We ran LDA on ordered Cd0.25Mg0.5Zn0.25S (space group No. 156) (P3m1 ordered phase, 30% dissimilar pairs) (remark: doubtful: it includes the strain energy of another functional's geometry) and found that its E − E(P3m1 order, 20% unlike pairs) is -0.076 meV per atom.